amorphous Si67Zr17Al9Ca7 oxynitride with 28% N by r2SCAN+rVV10 (remark: a learned potential made the glass) → phonon contribution to the entropy at room temperature 1.70 k_B per atom, zero-point vibrational energy 96.6 meV per atom
YAu₄In intermetallic [Cmmm] by r²SCAN → distance to the convex hull 33 meV per atom, E_coh 3.93 eV atom⁻¹, Fermi-level density of states 0.36 per eV per atom, bare Sommerfeld coefficient 5.10 mJ/(mol K²), density ρ 13.89 g/cm3, heat of formation with spin-orbit effects included -0.569 eV atom⁻¹
terbium gold antimonide (Tb₅Au₂Sb) [I4/mcm] by r²SCAN (remark: 4f levels left out) → distance to the convex hull 12 meV per atom, Fermi-level density of states 0.78 per eV per atom, bare Sommerfeld coefficient 14.64 mJ/(mol K²), density ρ 10.24 g/cm3, heat of formation with spin-orbit effects included -0.890 eV atom⁻¹
NbPd₆Zn intermetallic [P4/mmm] by r²SCAN → distance to the convex hull 0.0 meV per atom, E_coh 4.52 eV atom⁻¹, Fermi-level density of states 0.37 per eV per atom, bare Sommerfeld coefficient 7.04 mJ/(mol K²), density ρ 11.09 g/cm3
NiSb with 5 of 10 Sb atoms replaced by Bi by r²SCAN → reaction volume change ΔV/V0 (elements → compound) -18.7 %, formation enthalpy ΔHf -0.113 eV/atom, energy relative to competing phases 0.015 eV/atom
TaAs2 [P-1] by GGA-PBEsol → mean linear thermal expansivity at room temperature 6.642 ppm/K, heat-capacity-weighted average of the mode Grüneisen parameters at room temperature 1.323, heat capacity at constant pressure (300 K) 70.50 J/(mol K), entropy (298.15 K) 91.14 J/(mol K)
VPt intermetallic [Pm3̄m], same cell size and shape as VRu by PBEsol+DMFT → coefficient of the T-linear term in the electronic heat capacity 18.588 mJ/(mol K²)
NiLuBC [P4/nmm] by r²SCAN → distance to the convex hull 0.0 meV per atom, E_coh 6.34 eV atom⁻¹, Fermi-level density of states 0.16 per eV per atom, bare Sommerfeld coefficient 1.56 mJ/(mol K²), density ρ 9.38 g/cm3